DFT results

With r2SCAN+rVV10, we obtain for As2TeSe2 (R-3m) a shear modulus of 25.0 GPa, a Young's modulus of 62.0 GPa, a Poisson ratio of 0.24, a density of 5.87 g/cm³, a hydrostatic bulk modulus of 34.4 GPa and a universal anisotropy index of 1.6.

With MS-B86bl, we obtain for Ta substituting for Ti (3-fold site) in Ti8SiC3 (R-3m) (1 in 16) (remark: doubtful: it includes the strain energy of another functional's geometry) a substitution energy of 0.38 eV.

With hybrid DFT (HSE06), we obtain for Sn2BiScPb2O9 (Cmmm) (at the lattice parameters of Ba2ScBiSn2O9) a calculated smallest direct gap of 3.094 eV and a median energy of the optical transitions of 6.603 eV.

With DFT (r2SCAN), we obtain for substitutional germanium on the lanthanum site (Ge_La) in amorphous lanthanum-oxygen (40 at.% La and 60 at.% O) (averaged over sites) (remark: the same calculation in HSE06 failed its lab check; a learned potential made the glass) a transition level above valence band (+1/0) of 3.18 eV, a transition level above valence band (0/-1) of 1.32 eV and a transition level above valence band (+1/-1) of 2.25 eV.

With DFT (r2SCAN), we obtain for Ni6HfGe6 (P6/mmm) (under biaxial strain of -0.75% in the (0001) plane) a volume of 13.1 Å³ per atom.

Calculations on a nitrogen vacancy (V_N) in beta-Si3N4 (P63/m) with hybrid DFT (HSE06) (remark: shallow levels aren't counted) yield a highest stable charge of 3 e and a lowest stable charge of -3 e.

With DFT (r2SCAN), we obtain for Ga2Mg4Ca (Cmmm) a volume of 22.7 Å³ per atom.

With DFT (r2SCAN), we obtain for Zn2LiNa3H8 (P-3m1) a mean Bader charge (Na) of 0.87 e, a mean Bader charge (Li) of 0.88 e, a mean Bader charge (Zn) of 0.61 e and a mean Bader charge (H) of -0.59 e.

Calculations on K2Li4UO6 (P-3m1) with hybrid DFT (HSE06) yield a calculated least direct gap of 4.20 eV, a calculated band gap with spin-orbit coupling of 3.69 eV and a calculated least direct gap with spin-orbit coupling of 3.84 eV.

With DFT (r2SCAN), we obtain for GaAu2Pd3 (Cmmm) a permittivity at 633 nm (ε1) of -6.9 and a permittivity at 633 nm (ε2) of 17.

Calculations on FeRb3Br5 (Ibam) with hybrid DFT (HSE06) yield a calculated least direct gap of 3.58 eV.

Calculations on Cd on Ga2AsP(001) with DFT (r2SCAN) yield an interface energy of 0.667 J/m².

With r2SCAN+rVV10, we obtain for In2TeS (P-6m2) a density of 5.26 g/cm³, an energy above competing phases of 54 meV/atom and a cohesive energy of 3.24 eV/atom.

With rev-vdW-DF2, we obtain for the (010) surface of ZrPd2Si2 (Cmc21) (5.6 Å film) a density of states within about 0.2 eV of the Fermi level of 0.512 states/eV per atom.

With DFT (r2SCAN), we obtain for LaSi on a CdZnTe2(001) substrate an interface energy of -0.83 J/m².

Calculations on C10H28Cl2N2O2S2 (P-1) with r2SCAN+rVV10 yield an elastic constant (C24) of 0.7 GPa, an elastic constant (C25) of -1.6 GPa, an elastic constant (C26) of -0.8 GPa, an elastic constant (C34) of -1.4 GPa, an elastic constant (C35) of -4.1 GPa and an elastic constant (C36) of 0.5 GPa.

Calculations on RuKCs2OF5 (I4mm) with DFT (r2SCAN) yield an energy above hull of 0.0 meV/atom, a cohesive energy of 4.11 eV/atom and a density of 4.57 g/cm³.

Calculations on SbPF6 (Pm) with r2SCAN+rVV10 yield an electrons per atom (filled shells, Sb 5s) of 1.6, a band centre from the valence band top (filled shells, Sb 5s) of -5.03 eV, an electrons per atom (filled shells, Sb 5p) of 1.2, a band centre from the valence band top (filled shells, Sb 5p) of -3.57 eV, an electrons per atom (filled shells, P 3p) of 1.4 and a band centre from the valence band top (filled shells, P 3p) of -3.91 eV.

Calculations on the (001) surface of MnP-type FeAs (Pnma) with DFT (r2SCAN) yield a work function of 5.09 eV.

Calculations on BaScBS4 (P21/m) with DFT (r2SCAN) yield a calculated band gap of 1.75 eV.

Calculations on In2HgTeS3 (P1) with r2SCAN with spin–orbit coupling yield a valence spin splitting of 18 meV, a valence spin splitting coefficient α of 0.37 eV Å, a conduction spin splitting of 11 meV and a conduction spin splitting coefficient α of 0.47 eV Å.

Calculations on Hf3Ti2In (Cmmm) (at 1.5 GPa) with DFT-PBEsol yield a density of states within about 0.2 eV of the Fermi level of 1.222 states/eV per atom.

With DFT (r2SCAN), we obtain for GaCu7 (Fm-3m) a calculated band gap of 0.00 eV.

With r2SCAN+rVV10, we obtain for Ba(PF6)2 (P-4m2) a field gradient Vzz (Ba) of 0.112 ×10²¹ V/m², a field gradient's asymmetry (Ba) of 0.00, a quadrupole coupling size (Ba) of 0.641 MHz, a highest NQR line (Ba) of 0.321 MHz, a field gradient Vzz (P) of -0.54 ×10²¹ V/m² and a field gradient's asymmetry (P) of 0.71.

Calculations on Sr2SnSe4 (Ama2) with r2SCAN+rVV10 yield a mean Bader charge (Sr) of 1.54 e, a mean Bader charge (Sn) of 1.24 e and a mean Bader charge (Se) of -1.08 e.

Calculations on interstitial hydrogen (H_i) in MgBaO2 (P4/nmm) (defect formation energy minimized over growth conditions) with r2SCAN with HSE06 band edges yield a formation energy with Fermi level at valence band top (charge +1) of -1.23 eV and a formation energy with Fermi level at valence band top (charge -1) of 4.98 eV.

Calculations on a selenium vacancy (V_Se) in Al2InAg3Se6 (I-4) (8g site at (0.23, 0.26, 0.12)) with r2SCAN+rVV10 with HSE06 band edges yield a unpaired electrons (charge +2) of 0.00, a unpaired electrons (charge 0) of 0.00 and a unpaired electrons (charge -1) of 1.

Calculations on Li4OI2 (I4/mmm) (at the lattice parameters of Li4OBr2) with DFT (r2SCAN) yield a static dielectric constant of 8.8.

With r2SCAN with HSE06 band edges, we obtain for substitutional lead on the thallium site (Pb_Tl) in Tl3BS3 (P21/m) (Wyckoff 4f, x = 0.28, y = 0.55, z = 0.67, most favourable chemical potentials for this defect) a formation energy with Fermi level at valence band top (charge +1) of -0.57 eV and a formation energy with Fermi level at valence band top (charge 0) of 1.18 eV.

Calculations on Y2Na2B2TeO10 (P21/c) with DFT (r2SCAN) yield a bulk modulus of 107 GPa.

With r2SCAN+U, we obtain for the (013) surface of CoNd2BaO5 (Immm) (O termination above O and Nd, from the bulk band edges) (remark: 4f levels left out) a surface electron affinity of 1.76 eV.

Calculations on Cu2YKSb2 (P-3m1) with r2SCAN+rVV10 yield a colour CIELAB (L*) of 70, a colour CIELAB (a*) of 6, a colour CIELAB (b*) of 3 and a colour CIELAB (C*) of 6.